Computed values

[r2SCAN with HSE06 band edges] lithium palladium oxide (Li2PdO2) [Immm, orthorhombic], C on the O site, defect formation energy minimized over growth conditions (remark: further charges may be stable): formation energy E_f of the defect with charge 0 for a Fermi level at the top of the valence band = 5.67 eV, formation energy E_f of the defect with charge -1 for a Fermi level at the top of the valence band = 9.34 eV
[r2SCAN+rVV10 with HSE06 band edges] Cd4Te3Se [P-43m, cubic], Li on the Cd site, defect formation energy minimized over growth conditions: formation energy E_f of the defect with charge 0 for a Fermi level at the top of the valence band = 1.07 eV, formation energy E_f of the defect with charge -1 for a Fermi level at the top of the valence band = 1.14 eV
[r2SCAN with HSE06 band edges] La2MgPtO6 [P21/c], La vacancy, in the growth that favours it most (remark: further charges may be stable): formation energy E_f of the defect with charge -2 for a Fermi level at the top of the valence band = 5.73 eV, formation energy E_f of the defect with charge -3 for a Fermi level at the top of the valence band = 6.78 eV
[r2SCAN with HSE06 band edges] PtIn6Ge2O9 [Fm-3m], Pt on In's site, in the growth that favours it most: formation energy E_f of the defect with charge -2 for a Fermi level at the top of the valence band = 7.06 eV, formation energy E_f of the defect with charge -3 for a Fermi level at the top of the valence band = 9.04 eV